Simulation summary

r²SCAN gives Ca3Pd3Sn in Cmcm a palladium 4d occupation number per atom of 9.6, an occupied Pd 4d band centre relative to E_F of -3.03 eV, a tin 5s occupation number per atom of 1.6, an occupied Sn 5s band centre relative to E_F of -7.56 eV, a tin 5p occupation number per atom of 3.4 and an occupied Sn 5p band centre relative to E_F of -2.64 eV.
r2SCAN+rVV10 predicts that monoclinic C8H13N3O5 in P21 has an E(VB) − E(VB−1) of 0.00 eV.
r²SCAN predicts that rhombohedral Pd6BP in R-3 has a bulk modulus B_0 of 161 GPa.
rev-vdW-DF2 predicts that trigonal HfNbPtS6 in P3m1 has a V/N of 20.0 Å³ per atom.